First-principles data

Compound	Theory	Contrast of the reticle's dense line/space pattern [%]	Best focus (BF) difference between two pitches on the photomask [nm]
L10 IrMn	Meep, on r2SCAN	92.8	12.8